Simulation summary

compound, space group, case, method, VBM depth below vacuum [eV]
SnSiS3, P21/c, "(010) surface, ending in S over Sn, from the bulk band edges", HSE06 hybrid DFT, 6.09
Cs₄B₉S₉, "P-1, No. 2", "(0 0 1) surface plane, top layer Cs, then S and Cs, from the bulk band edges", HSE06 hybrid DFT, 5.07
BeCd₃Te₄, "I-42m, No. 121", "(1 1 0) surface plane, top layer Te, then 2 Cd, from the bulk band edges", r2SCAN+rVV10, 5.46
Ag₂Ti₂VO₁₀P, "C2, No. 5", (1 0 0) surface plane, r2SCAN+rVV10, 6.62
KAuS₂O₈, "C2/c, No. 15", "(0 1 0) surface plane, top layer 2 O, then 2 O and 2 O, from the bulk band edges", r2SCAN meta-GGA, 7.91
YP5, P21/m, "(10-1) surface, ending in 2 P over YP2, from the bulk band edges", HSE06 hybrid DFT, 6.09
Pb2ZrTiO6, Cm, "(010) surface, ending in half a plane of O over Pb2ZrTiO2, from the bulk band edges", r2SCAN meta-GGA, 6.42
VSr₃O₆, "Cmc2₁, No. 36", "(0 1 0) surface plane, top layer 2 O, then O, V and 3 Sr, from the bulk band edges", r2SCAN meta-GGA, 6.45
TiZr₃Ba₄O₁₂, "P4/mmm, No. 123", "(1 0 0) surface plane, top layer Zr₃TiO₈, then Ba₄O₄, from the bulk band edges", HSE06 hybrid DFT, 6.66
CoY₂F₈, "C2/m, No. 12", "(1 1 1) surface plane, top layer 2 F, then F, from the bulk band edges", r2SCAN+U, 6.97
CuInGa4Se8, P-42m, "(001) surface, ending in half a plane of Cu over 2 Se, from the bulk band edges", HSE06 hybrid DFT, 5.79
CaS2O6, -, "Sc substituting for Ca in a sheet, 1 in 4", GGA-PBEsol, 2.83
Cs2Rb2OAt2, I4/mmm, "(100) surface, 14.2 Å film", GGA-PBEsol, 2.75